{"compound": "Al (aluminium)", "method": "PET-OMat-S (machine-learned potential)", "cell volume V [Å³]": 65.70, "number of atoms in the cell": 4, "volume per atom [Å³]": 16.43}
{"compound": "Gd2CN2O2", "space_group": "P-3m1", "method": "DFT (r2SCAN)", "volume of the conventional unit cell [Å³]": 101.7, "number of atoms in the cell": 7}
{"compound": "LiAlWSiN4", "space_group": "R3m, No. 160", "method": "DFT (r2SCAN)", "unit cell volume (hexagonal axes, 24 atoms) [Å³]": 238.3}
{"compound": "ScInSe3", "space_group": "Cmc21", "method": "r2SCAN+rVV10", "unit cell volume (20 atoms) [Å³]": 511.8}
{"compound": "SrHfZn4Sb4", "space_group": "P2/m, No. 10", "method": "DFT (PBEsol)", "conventional cell volume [Å³]": 231.0, "number of atoms in the cell": 10}
{"compound": "bridgmanite (magnesium metasilicate)", "space_group": "Pnma, No. 62", "method": "DFT (PBEsol)", "unit cell volume (20 atoms) [Å³]": 163.8}
{"compound": "W2Co3CuNi2", "space_group": "C2, No. 5", "method": "DFT (PBEsol)", "volume of the unit cell (Z = 2) [Å³]": 186.5}
{"compound": "TaCu", "space_group": "R-3m", "method": "ADP (force field)", "remark": "doubtful: it relaxed to a cell whose proportions differ from the given one's by over 8%", "unit cell volume (hexagonal axes, Z = 3) [Å³]": 96.20, "volume per atom [Å³]": 16.03}
{"compound": "Mo2SSe3", "space_group": "P-6m2, No. 187", "method": "PBE+D3(BJ)", "unit-cell volume [Å³]": 228.7, "number of formula units Z": 2}
{"compound": "BaCaCoWO6", "space_group": "F-43m, No. 216", "method": "WC", "cell volume [Å³]": 495.2, "number of formula units Z": 4}
{"compound": "LuAgSb4O12", "space_group": "P-1, No. 2", "method": "DFT (PBEsol)", "unit-cell volume [Å³]": 247.1, "number of atoms in the cell": 18}
{"compound": "TaPd2", "space_group": "Immm, No. 71", "method": "PET-OMat-S (machine-learned potential)", "volume of the conventional unit cell (6 atoms) [Å³]": 95.42}
{"compound": "Pt4ZrS5Se5", "space_group": "P3m1, No. 156", "method": "rVV10", "cell volume [Å³]": 320.0, "number of atoms in the cell": 15}
{"compound": "Li3RhIn2", "space_group": "P-3m1, No. 164", "method": "DFT (r2SCAN)", "cell volume V (Z = 1) [Å³]": 99.66, "volume per atom [Å³]": 16.61}
{"compound": "PdNi3Ge2", "space_group": "P4mm, No. 99", "method": "PET-OMat-S (machine-learned potential)", "volume of the unit cell [Å³]": 79.16, "number of formula units Z": 1}
{"compound": "BaLu2Hf4S12", "space_group": "P-3, No. 147", "method": "r2SCAN+rVV10", "volume of the conventional unit cell [Å³]": 483.7, "number of formula units Z": 1}
{"compound": "W2Mo2Se7Te", "space_group": "Pm", "method": "optB88-vdW", "cell volume V (12 atoms) [Å³]": 267.7, "volume per atom [Å³]": 22.31}
{"compound": "cotunnite-type zirconium(IV) oxide", "space_group": "Pnma, No. 62", "method": "DFT (PBEsol)", "cell volume V (12 atoms) [Å³]": 119.5}
{"compound": "wurtzite lithium chloride", "method": "r2SCAN+D3(BJ)", "conventional cell volume (4 atoms) [Å³]": 79.69}
{"compound": "tetragonal lanthanum orthovanadate", "space_group": "I41/amd, No. 141", "method": "MACE-MPA-0 (machine-learned potential)", "unit cell volume [Å³]": 374.6, "number of atoms in the cell": 24}
{"compound": "WMoO6", "space_group": "Pm, No. 6", "method": "rev-vdW-DF2", "conventional cell volume [Å³]": 101.8, "number of formula units Z": 1, "volume per atom [Å³]": 12.73}
{"compound": "Pb2CuO2ClBr", "space_group": "I4mm, No. 107", "method": "DFT (r2SCAN)", "volume of the conventional unit cell (14 atoms) [Å³]": 271.2}
{"compound": "TaZr2N3", "space_group": "I4/mmm, No. 139", "method": "PET-OMat-S (machine-learned potential)", "conventional cell volume [Å³]": 140.0, "number of formula units Z": 2, "volume per atom [Å³]": 11.66}
{"compound": "KOsO3F3", "space_group": "R3", "method": "r2SCAN+rVV10", "cell volume (hexagonal axes) [Å³]": 339.1, "number of atoms in the cell": 24}